Computed values

According to r2SCAN+rVV10, a-Si0.6Al0.4O1.055N0.497 (remark: a learned potential made the glass) has an amorphous limit of thermal conductivity (Cahill–Pohl) at 300 K of 1.4 W/m-K, a κ_min (Cahill-Pohl, high-T limit) of 1.8 W/m-K, a longitudinal sound velocity vl of 7.91 km/s and a S-wave velocity of 4.45 km/s.
At the r2SCAN+U level, SrVO3 (Cmcm, #63) shows a me* (DOS) of 2.0 mₑ, an effective conduction band density of states (300 K) of 6.9e+19 cm^-3, an E(next same-spin CB) − E(lowest CB) of 0.11 eV, an absolute energy difference between the majority- and minority-spin conduction band edges of 0.09 eV, a hole eff. mass of 32 mₑ and a mdh* of 24 mₑ.
At the r2SCAN meta-GGA level, FeCo2Ni (Cmme, #67) shows a partial DOS of Fe 3d states at EF per eV and Fe atom of 0.34, a partial DOS of Co 3d states at EF per eV and Co atom of 0.53 and a partial DOS of Ni 3d states at EF per eV and Ni atom of 0.41.
According to r2SCAN meta-GGA, a neutral P interstitial in In5N2P3 (Cm) (30-atom cell) has a largest atomic shift in the host crystal of 1.205 Å.
At the r2SCAN meta-GGA level, Ta3MnAl2C (Fd-3m, #227) shows a 5d orbital population per Ta atom (occupied states) of 4.0, a centre of gravity of the occupied Ta 5d states with respect to the Fermi energy of -2.90 eV, a 3d orbital population per Mn atom (occupied states) of 5.8, a centre of gravity of the occupied Mn 3d states with respect to the Fermi energy of -2.61 eV, a 3p orbital population per Al atom (occupied states) of 2.5 and a centre of gravity of the occupied Al 3p states with respect to the Fermi energy of -3.50 eV.
At the HSE06 hybrid DFT level, Rb4UBr7 (C2/m, #12) shows a largest sphere-integrated U moment magnitude of 2.76 μ_B.
According to r2SCAN meta-GGA, NaV(NH3)O3 (P63, #173) has a 3d orbital population per V atom (occupied states) of 3.0, a VBM-referenced center of mass of the occupied V 3d partial DOS of -2.42 eV, a 2p orbital population per O atom (occupied states) of 4.8, a VBM-referenced center of mass of the occupied O 2p partial DOS of -1.50 eV, a 2p orbital population per N atom (occupied states) of 4.3 and a VBM-referenced center of mass of the occupied N 2p partial DOS of -4.92 eV.
At the HSE06+D3(BJ) level, Sn3PtS6Se2 (P3m1, #156) (-1.2% [11-20] uniaxial strain) shows a calculated band-gap energy of 0.99 eV.
At the HSE06 hybrid DFT level, H in an interstitial position in Y4GeTe4 (C2/m, #12) shows a transition level ε(0/+1) measured from the VBM of 0.17 eV and a transition level ε(0/+1) measured down from the CBM of 0.00 eV.
According to r2SCAN meta-GGA, BaAgF6 (P-1, #2) has a C44 of 32.7 GPa, a C55 of 26.4 GPa, a C66 of 28.5 GPa, a C14 of 11.5 GPa, a C15 of -1.7 GPa and a C16 of 0.3 GPa.
According to PET-OMat-S (machine-learned potential), Hg3SnS2Te2 (P3m1, #156) (pressure: 6 GPa) has a lowest zone-center optical phonon frequency (negative if imaginary) of -29.56 1/cm.
At the r2SCAN meta-GGA level, Sr3ZrF10 (Cmcm, #63) shows a net magnetization of 0.00 μB per atom.
At the r2SCAN meta-GGA level, Ca2Rh2InSn3 (Cm, #8) shows a 5s orbital population per Sn atom (occupied states) of 1.4, a centre of gravity of the occupied Sn 5s states with respect to the Fermi energy of -7.65 eV, a 5p orbital population per Sn atom (occupied states) of 2.9 and a centre of gravity of the occupied Sn 5p states with respect to the Fermi energy of -2.99 eV.
At the r2SCAN meta-GGA level, In2Al2Bi3As (Cmm2, #35) shows a compression modulus of 45 GPa.
At the r2SCAN meta-GGA level, CaY3Au4 (R-3m) shows a C11 of 125 GPa, a C12 of 66.4 GPa, a C13 of 61.1 GPa, a C33 of 121 GPa, a C44 of 29.7 GPa and a C14 of -0.1 GPa.
At the r2SCAN+U level, La2ZnNiO6 (C2/m, #12) shows a me* (DOS) of 0.97 mₑ, an effective conduction band density of states (300 K) of 2.4e+19 cm^-3, a CB1–CB2 separation of 1.45 eV, a hole eff. mass of 1.3 mₑ, a mdh* of 3.8 mₑ and a Nv at 300 K of 1.8e+20 cm^-3.
According to r2SCAN meta-GGA, a Li-for-Bi substitution in Ba2BiTaO6 (C2/m, #12) (substitution level 1/4) has a cell parameter a of 10.36 Å, a b of 5.940 Å, a lattice parameter c of 5.991 Å, an average distance from the dopant site to its 6 nearest neighbors of 2.327 Å and an atomic volume change ΔΩ/Ω0 of -3.571 %.
According to r2SCAN meta-GGA, ScTaMn4 (R3m) has a Bader volume averaged over Sc sites of 10.5 Å³, a Bader volume averaged over Ta sites of 19.0 Å³ and a Bader volume averaged over Mn sites of 14.9 Å³.
At the r2SCAN meta-GGA level, Li8PdO6 (R-3, #148) shows a hole effective mass mh* in the (001) plane of 3.5 mₑ and an effective mass of holes in the c direction of 3.4 mₑ.
According to r2SCAN with HSE06 band edges, Tl vacancy in TlCd(NO2)3 (R3) (remark: further charges may be stable) has a number of unpaired spins in charge state 0 of 1 and a number of unpaired spins in charge state -1 of 0.00.
At the r2SCAN meta-GGA level, Ca2PtGa (P21/m, #11) shows a Pt–Ga nearest-neighbor distance of 2.49 Å, a Ca–Pt nearest-neighbor distance of 3.04 Å and a Ca–Ga nearest-neighbor distance of 3.08 Å.
At the optPBE-vdW level, RhNiCu2Al4 (Imma, #74) shows a density of electronic states g(E) within roughly 0.4 eV on either side of the Fermi level of 0.301 states/eV per atom.
According to r2SCAN meta-GGA, La2Te4O11 (C2/c, #15) (600 K) has a 50% thermal conductivity accumulation frequency of 37 1/cm and a 90% thermal conductivity accumulation frequency of 247 1/cm.
At the TASK level, Rb3VO4 (I-42m) (on the lattice of K3VO4) shows a calculated minimum direct band gap of 4.706 eV.
At the r2SCAN meta-GGA level, Fr2CO3·3H2O (P2/c) shows a calculated band-gap energy of 4.35 eV.
At the r2SCAN meta-GGA level, Au2AlAsSe4 (I-4, #82) (remark: doubtful) shows an average electron effective mass of 0.56 mₑ.
According to PET-OMAD-S (machine-learned potential), Pd2Cu2Ag3 (Cm, #8) (biaxial ε∥ = +3%, (010) plane) has a mean atomic volume of 14.6 Å^3/atom.
At the r2SCAN+rVV10 level, vanadyl phosphate (C2/m, #12) (remark: without LO-TO splitting) shows a maximum zone-center phonon frequency (no LO-TO splitting) of 1127 1/cm.
At the r2SCAN+U level, a (-111) slab of Cu3Ta7O19 (P-1, #2) shows a surface energy σ of 1.15 J/m^2.
According to HSE06 hybrid DFT, a Hf-for-Al substitution complexed with a La-for-Al substitution in α-alumina (remark: Hf_Al–La_Al(+3) may not be converged) has a transition level ε(+2/+3) measured from the VBM of 0.07 eV and a transition level ε(+2/+3) measured down from the CBM of 8.04 eV.
According to DFT (PBEsol), Nb2SSi (P63/mmc, #194) has a mean atomic volume of 15.8 Å^3/atom.
According to HSEsol, CrRu2MgZn (Pmmn, #59) (biaxial ε∥ = +1.5%, (100) plane) has a mean atomic volume of 13.9 Å^3/atom.